DFT results

We ran DFT (PBEsol) on GaLiO2 (#166) (remark: doubtful) and found that its harmonic average of the effective mass of holes over crystal directions is 1.387 m₀.
We ran PBEsol+D3(BJ)-ATM on Kr (Im-3m) (remark: doubtful) and found that its harmonic average of the effective mass of holes over crystal directions is 2.087 m₀.